Computed values

AlF₆Rh (R-3) / r²SCAN+D3(BJ)-ATM / one-third of the trace of the high-frequency dielectric tensor 2.700 / mean long-wavelength refractive index 1.643 / Δn (n_e − n_o) 0.036
Ga₂GeMgN₄ (I-42m), -1.5% axial strain along [001] at fixed cross-section / r2SCAN meta-GGA / calculated E_g (direct) 2.688 eV
(010) IrV₉ surface (C2/m), film 6.3 angstroms in thickness / DFT (PBEsol) / work function φ 4.86 eV
Cr₈GaTa₃ (P3m1) / r2SCAN meta-GGA / 5d orbital population per Ta atom (occupied states) 3.9 / occupied Ta 5d band center relative to the Fermi level -2.32 eV / 3d orbital population per Cr atom (occupied states) 5.2 / occupied Cr 3d band center relative to the Fermi level -1.98 eV / 4s orbital population per Ga atom (occupied states) 1.1 / occupied Ga 4s band center relative to the Fermi level -7.45 eV
MoSi2-type Al₂Os / r²SCAN+rVV10, corrected for spin-orbit coupling / ΔH_f -0.59 eV/atom
Cu₃S₈Tl₃V₂ (C2) / HSE06 hybrid DFT / calculated lowest direct bandgap 2.18 eV / calculated band gap including spin-orbit coupling 1.93 eV / calculated E_g^dir (with SOC) 2.14 eV
CaCuLuTe₃ (P2₁/m) / r²SCAN+rVV10 / occupied Te 5s band center relative to the valence band maximum -11.31 eV / 5p orbital population per Te atom (occupied states) 4.8 / occupied Te 5p band center relative to the valence band maximum -2.87 eV
κ-AlF₃ / HSE06 hybrid DFT / calculated lowest direct bandgap 10.46 eV / calculated band gap including spin-orbit coupling 10.09 eV; vs measured: AlF3 (R-3c): band gap = 11.0 eV (approximate value)
Ag₄ScZr₃ (I4mm) / r²SCAN+SOC / V/N 20.0 Å^3/atom
Te-Sb-Ge glass (29 at.% Sb and 9 at.% Ge, balance Te) / r²SCAN+rVV10 (remark: a learned potential made the glass; its conductivities tend to be high) / minimum thermal conductivity at 300 K (Cahill-Pohl model) 0.23 W/(m·K) / Cahill–Pohl κ_min(T → ∞) 0.23 W/(m·K) / speed of sound (longitudinal) 2.17 km/s / shear-wave velocity V_S 1.16 km/s
La₃O₉Re₂ (P-1) / r2SCAN meta-GGA / average Bader volume per La atom 17.9 Å^3 / average Bader volume per Re atom 11.6 Å^3 / average Bader volume per O atom 13.1 Å^3
Rh(001)/fluorite-type CaF₂(111) interface / r²SCAN+rVV10 / separation between the metal and substrate slabs 2.39 Å
ordered Hf₀.₅Zr₀.₅Ta₂ (F-43m) / r2SCAN meta-GGA / unit cell dimension a 7.830 Å / calculated density 13.74 g/cm3 / nearest-neighbor distance averaged over all atoms 2.927 Å
MoTe₂ (P-6m2), conduction electrons / r²SCAN with spin–orbit coupling (remark: The undoped crystal's own electrons and holes change the coefficient by 10 μV/K or more up to 10¹⁹ per cm³ at 900 K, and the second set's often at heavier doping and lower temperature too. Those values hang on the gap, and on giving electrons and holes the same relaxation time. r2SCAN usually makes a gap too narrow. HSE06 gives these bands a gap of 1.17 eV) / 900 K Seebeck coefficient when doped to 1e+18 carriers per cubic centimeter -369 μV K⁻¹ / 900 K Seebeck coefficient when doped to 1e+19 carriers per cubic centimeter -544 μV K⁻¹ / 900 K Seebeck coefficient when doped to 1e+20 carriers per cubic centimeter -364 μV K⁻¹ / 900 K Seebeck coefficient when doped to 1e+21 carriers per cubic centimeter -178 μV K⁻¹
ordered Cs₂K₀.₅Li₀.₅FeF₆ (R-3m), neutral fluorine vacancy, F-rich environment, lattice site 18h, frac. coords 0.14 0.86 0.46 / r²SCAN+U / ΔM_tot 1 Bohr magnetons
B₂MnO₆Zr (R-3) / r²SCAN+U / first moment of the normalized manganese partial phonon density of states 178 cm^-1 / first moment of the normalized zirconium partial phonon density of states 211 cm^-1 / first moment of the normalized boron partial phonon density of states 890 cm^-1 / first moment of the normalized oxygen partial phonon density of states 498 cm^-1
La₂MgNi₃P₄ (P-4m2) / r2SCAN meta-GGA / 5d orbital population per La atom (occupied states) 2.3 / 4f orbital population per La atom (occupied states) 0.3 / occupied La 4f band center relative to the Fermi level -2.19 eV / 3d orbital population per Ni atom (occupied states) 8.9 / occupied Ni 3d band center relative to the Fermi level -2.31 eV / 3p orbital population per P atom (occupied states) 3.8
Cr₂LaO₈Sm (I-4m2) / HSE06 hybrid DFT (remark: 4f moments left out) / size of the largest magnetic moment inside any chromium atomic sphere 0.77 Bohr magnetons
CaGa₂S₄ (Cccm), (Ca_Ga + Ga_Ca) defect complex, charge: 0 / r2SCAN meta-GGA (remark: ends as another defect, in which an exchanged atom lies far from the site that it was given) / ΔE for site exchange of a nearby atom pair 3.71 eV
CrRh (Pmma) / r2SCAN meta-GGA / shear modulus μ 92.3 GPa / elastic modulus 236 GPa / Poisson's ratio (μ) 0.28 / calculated density 9.53 g/cm3 / K 176 GPa / universal anisotropic index 0.49
MnRh₂W (P4/mmm) / r2SCAN meta-GGA / DOS at E_F with SOC 0.75 per eV per atom / cohesive energy including spin-orbit coupling 5.51 eV/atom
Cl₈Cs₃K₃Mn (R-3m) / r²SCAN+U+rVV10 / effective density of states in the valence band at 300 K 1.5e+21 per cm³ / spacing between the uppermost valence band and the next one of like spin 0.00 eV / magnitude of the VBM offset between spin channels 0.91 eV
Pa2NpO6 (P-3m1) / r²SCAN+U / 6d orbital population per Pa atom (occupied states) 1.4 / occupied Pa 6d band center relative to the Fermi level -6.74 eV / 5f orbital population per Pa atom (occupied states) 1.6 / occupied Pa 5f band center relative to the Fermi level -3.75 eV / 6d orbital population per Np atom (occupied states) 1.1 / occupied Np 6d band center relative to the Fermi level -6.00 eV
C28H28Cl2Sn2 (P-1), 119Sn Mössbauer spectrum / r²SCAN+rVV10 / Sn isomer shift relative to CaSnO₃ or SnO₂ 1.47 mm/s / quadrupole splitting ΔE_Q of Sn -3.55 mm/s / EFG V_zz (Sn) 42.6 ×10²¹ V/m² / η of the EFG at Sn 0.14
Ti4NbN2 (R-3m) / r2SCAN meta-GGA / average Bader volume per Ti atom 11.7 Å^3 / average Bader volume per Nb atom 23.7 Å^3 / average Bader volume per N atom 11.2 Å^3
C24H36N2O6S2 (P-1) / r²SCAN+rVV10 / electron mass 5° off the a-axis 23 m0
C₆H₁₈Cl₂N₂O₂Zn (P2₁) / r²SCAN+rVV10 / formation energy relative to the convex hull 242 meV/atom / atomisation energy per atom 3.81 eV/atom / calculated density 1.58 g/cm3
(1-10) Al₂S₃SeZn surface (P1), terminated by half a layer of AlSeS, with ZnAlS₂ beneath, from the bulk band edges / HSE06 hybrid DFT / surface EA 3.74 eV
Os(0001) on AlN(10−10) (wurtzite structure) / r²SCAN+rVV10 with HSE06 band edges / Φ_Bn 3.35 eV
Se₂Sr (Pnnm) / SCAN+rVV10 / V/N 32.9 Å^3/atom
Bi₂RhTi₆ (P-62m) / r2SCAN meta-GGA / 3d orbital population per Ti atom (occupied states) 2.9 / occupied Ti 3d band center relative to the Fermi level -1.52 eV / 4d orbital population per Rh atom (occupied states) 8.2 / occupied Rh 4d band center relative to the Fermi level -3.53 eV / 6s orbital population per Bi atom (occupied states) 1.6 / occupied Bi 6s band center relative to the Fermi level -12.01 eV
ScZr₃ (P4/mmm), fixed YZr₃ cell / DFT (PBEsol) / wavenumber of the lowest-lying optical phonon at the Brillouin zone centre (negative if imaginary) 76.91 cm^-1 / ρ_ab (phonon-limited, 300 K) 92.95 μΩ-cm / 300 K lattice-scattering resistivity along c 113.3 μΩ-cm / electron-phonon coupling constant λ 1.290 / electron mean free path (EMFP) at 300 K 1.543 nm